In2BiTe (R-3m)
functional: MACE-MPA-0 (machine-learned potential)
volume of the conventional unit cell (hexagonal axes): 372.5 Å³
number of atoms in the cell: 12

Mg4Pd5Au4 (I4/m)
functional: r2SCAN meta-GGA
volume of the conventional unit cell: 420.2 Å³
number of formula units Z: 2
volume per atom: 16.16 Å³

In3Cu5O4 (C2/m)
functional: MACE-MPA-0 (machine-learned potential)
volume of the conventional unit cell: 401.7 Å³
number of formula units Z: 2
volume per atom: 16.74 Å³

IrRu3Pt2Ni2Si8 (Cm)
functional: r2SCAN meta-GGA
volume of the conventional unit cell (Z = 2): 418.7 Å³

BaCd4GeSi2 (P4/mmm)
functional: SevenNet-0 (machine-learned potential)
volume of the conventional unit cell: 192.8 Å³
number of atoms in the cell: 8
volume per atom: 24.09 Å³

Ga2Cr3O8 (P-1)
functional: r²SCAN+U
volume of the conventional unit cell (13 atoms): 126.5 Å³

ZrPtGe (F-43m)
functional: PET-OMAD-S (machine-learned potential)
volume of the conventional unit cell: 230.7 Å³
number of atoms in the cell: 12

K2Na2SSe (P4mm)
functional: HSE06 hybrid DFT
volume of the conventional unit cell: 165.1 Å³
number of formula units Z: 1